r2SCAN shifted to the HSE06 gap run on K3CaHg2F9 (space group P-3m1) finished: n_o(589 nm) = 1.53, refractive index along the c axis at 589 nm = 1.52
r2SCAN+rVV10 shifted to the HSE06 gap run on LaAgSnSe3 (space group P21/m) finished: index of refraction at 39° to the a-axis for a wavelength of 589 nm = 3.63, refractive index for 589 nm light polarised parallel to the b-axis = 3.75, refractive index (589 nm, 27° from c) = 4.06
r2SCAN+rVV10 shifted to the HSE06 gap run on C10H10N4 (space group P-1) finished: index of refraction at 30° to the a-axis for a wavelength of 589 nm = 1.52, n (λ = 589 nm, E at 49° to b) = 1.89, refractive index (589 nm, 32° from c) = 2.20
r2SCAN shifted to the HSE06 gap run on SrZnB2O5 (space group C2) finished: refractive index (589 nm, 29° from c) = 1.63, index of refraction at 21° to the a-axis for a wavelength of 589 nm = 1.70, refractive index for 589 nm light polarised parallel to the b-axis = 1.71
r2SCAN+rVV10 shifted to the HSE06 gap run on KCu2TcCl8 (space group P-1) finished: n (λ = 589 nm, E at 9° to b) = 2.01, refractive index n for 589 nm light polarised almost normal to the a–b plane = 2.09, index of refraction at 7° to the a-axis for a wavelength of 589 nm = 2.46
r2SCAN shifted to the HSE06 gap run on Li2LaPuF8 (space group I-4) finished: n_o(589 nm) = 1.51, refractive index along the c axis at 589 nm = 1.54
r2SCAN+rVV10 shifted to the HSE06 gap run on HgInBF4 (space group C2/m) finished: index of refraction at 26° to the a-axis for a wavelength of 589 nm = 1.92, refractive index for 589 nm light polarised parallel to the b-axis = 3.18, refractive index (589 nm, 51° from c) = 3.62
r2SCAN shifted to the HSE06 gap run on Na2CaHfS4 (space group P2/m) finished: refractive index (589 nm, 41° from c) = 2.29, index of refraction at 23° to the a-axis for a wavelength of 589 nm = 2.50, refractive index for 589 nm light polarised parallel to the b-axis = 2.53
r2SCAN shifted to the HSE06 gap run on Cs2Ag2PbF6 (space group C2/m) finished: refractive index for 589 nm light polarised parallel to the b-axis = 1.69, index of refraction at 23° to the a-axis for a wavelength of 589 nm = 1.70, refractive index (589 nm, 50° from c) = 1.73
r2SCAN+U shifted to the HSE06 gap run on MgTi2O4 (space group P1) finished: refractive index n for 589 nm light polarised nearly perpendicular to (010) = 2.23, index of refraction at 38° to the a-axis for a wavelength of 589 nm = 2.48, refractive index (589 nm, 8° from c) = 2.58
r2SCAN shifted to the HSE06 gap run on RbVO2(SO4) (space group P212121) finished: refractive index for 589 nm light polarised parallel to the a-axis = 1.91, refractive index for 589 nm light polarised parallel to the b-axis = 1.89, refractive index along the c axis at 589 nm = 1.80
r2SCAN+rVV10 shifted to the HSE06 gap run on C7H9ClN4O4S (space group P-1) finished: index of refraction at 36° to the a-axis for a wavelength of 589 nm = 1.59, refractive index (589 nm, 32° from c) = 1.91, n (λ = 589 nm, E at 32° to b) = 2.57
r2SCAN+U shifted to the HSE06 gap run on Mn5Cr(PO4)6 (space group P1) finished: n (λ = 589 nm, E at 26° to b) = 2.11, refractive index (589 nm, 8° from c) = 2.21, index of refraction at 45° to the a-axis for a wavelength of 589 nm = 2.28
r2SCAN shifted to the HSE06 gap run on NpPu4O10 (space group I4/m) finished: n_o(589 nm) = 2.85, refractive index along the c axis at 589 nm = 2.81
r2SCAN+U+rVV10 shifted to the HSE06 gap run on KCdCrCl6 (space group P-31c) finished: n_o(589 nm) = 1.80, refractive index along the c axis at 589 nm = 1.77
r2SCAN+rVV10 shifted to the HSE06 gap run on Na3NdHo2Se6 (space group C2/m) finished: refractive index at 589 nm normal to the ab plane = 2.41, refractive index for 589 nm light polarised parallel to the a-axis = 2.59, refractive index for 589 nm light polarised parallel to the b-axis = 2.59